DFT results

DFT-LDA gives a 2D slab of CdI$_{2}$ (space group P-3m1, trigonal) (1 ML) an energy of cleavage of 0.12 J/m².
r2SCAN meta-GGA predicts that Cs$_{3}$Rb$_{4}$AgF$_{8}$ (space group C2/m, monoclinic) has a closest Ag–F contact distance of 2.49 angstrom, a closest Rb–F contact distance of 2.65 angstrom and a closest Cs–F contact distance of 2.90 angstrom.
HSE06+D3 gives BiS$_{2}$ (space group C2/m, monoclinic) an E$_{f}$ of -0.36 eV per atom.
HSE06 hybrid DFT predicts that Se on P's site in LaSiP3 (space group P21/c) (site 4e at 0.32 0.71 0.74) (remark: further charges may be stable) has a transition level ε(+/0) measured from the VBM of 1.25 eV and a transition level ε(+/0) measured down from the CBM of 0.02 eV.